Simulation summary

Y4Ag2InAl in R-3m | r2SCAN meta-GGA | real part of the dielectric constant at a wavelength of 633 nm: -1.1 | imaginary part of the dielectric constant at a wavelength of 633 nm: 15
RuRhSi2 in Cm | r2SCAN meta-GGA | real part of the dielectric constant at a wavelength of 633 nm: 11 | imaginary part of the dielectric constant at a wavelength of 633 nm: 14
Y2Sc3Ru2 in No. 12 | r2SCAN meta-GGA | real part of the dielectric constant at a wavelength of 633 nm: 3.5 | imaginary part of the dielectric constant at a wavelength of 633 nm: 21
InHf5S8 in C2/m | r2SCAN meta-GGA | real part of the dielectric constant at a wavelength of 633 nm: 1.7 | imaginary part of the dielectric constant at a wavelength of 633 nm: 4.1
YSc3Al8 in No. 160 | r2SCAN meta-GGA | real part of the dielectric constant at a wavelength of 633 nm: -0.21 | imaginary part of the dielectric constant at a wavelength of 633 nm: 40
SrLaPt in P4/mmm | r2SCAN meta-GGA | real part of the dielectric constant at a wavelength of 633 nm: -7.2 | imaginary part of the dielectric constant at a wavelength of 633 nm: 15
Zr3Ni2IrZn3 in No. 189 | r2SCAN meta-GGA | real part of the dielectric constant at a wavelength of 633 nm: 11 | imaginary part of the dielectric constant at a wavelength of 633 nm: 18
Sr3LaAl8 in P3m1 | r2SCAN meta-GGA | real part of the dielectric constant at a wavelength of 633 nm: -4.9 | imaginary part of the dielectric constant at a wavelength of 633 nm: 19